formula	symmetry	system	theory	result
AuSnIrSe3	Cmcm	-	DFT-r2SCAN	states at the Fermi level per eV per atom of its element (Au 5d) 0.23; states at the Fermi level per eV per atom of its element (Sn 5s) 0.11; states at the Fermi level per eV per atom of its element (Sn 5p) 0.29; states at the Fermi level per eV per atom of its element (Ir 5d) 0.54; states at the Fermi level per eV per atom of its element (Se 4p) 0.39
DyCo(CN)₆	P6₃/mmc	-	DFT-r2SCAN	mean Bader charge (Dy) 2.31 e; mean Bader charge (Co) 1.02 e; mean Bader charge (C) 0.95 e; mean Bader charge (N) -1.50 e
Ba₃Ca₂Ge₂N₆	C2/c	-	DFT-r2SCAN	electron density of states mass 0.39 m_e; effective density of conduction states at 300 K 6.1e+18 per cm³; distance to the next conduction band 0.69 eV; hole mass 2.1 m_e; hole density of states mass 2.4 m_e; effective density of valence states at 300 K 9.1e+19 per cm³
PdSe6I2	P-1	sheet, 3 layers	EV93	surface electron affinity 4.2 eV
KSrPd₄	F4̄3m	-	DFT-r2SCAN	mean Bader charge (K) 0.68 e; mean Bader charge (Sr) 1.38 e; mean Bader charge (Pd) -0.52 e
Ti3Pt4	I4/mmm	-	PET-MAD-S 1.6 (machine-learned potential)	lowest optical phonon at the zone centre (negative if imaginary) 57.01 cm⁻¹
Ca₂TaWO₆	P2₁/c	-	r2SCAN+U	distance to the next valence band of its spin 0.00 eV
marcasite LiO₂	Pnnm	(010)-oriented surface, terminated by O over Li, from the bulk band edges	DFT-HSE06	surface ionization energy 6.7 eV
RbTl2Rh3F12	R-3m	-	DFT-r2SCAN	energy of formation -2.0 eV per atom
NiSi	Pmmn	Sb-for-Si substitution, 1 of 16 replaced	DFT-r2SCAN	density of states within about 0.4 eV of the Fermi level 0.327 states/eV per atom
FeIn₂S₄	I4̄2m	-	r2SCAN+rVV10 shifted to the HSE06 gap	calculated onset above band gap 0.43 eV; onset of direct absorption at 10 per μm 3.08 eV; direct absorption at 589 nm 0.00 per μm; efficiency of an ideal solar cell 0.5 μm thick by direct absorption 10.6 %
Bi2NiSiS6	P21/c	-	r2SCAN+rVV10	volume 24 Å³ per atom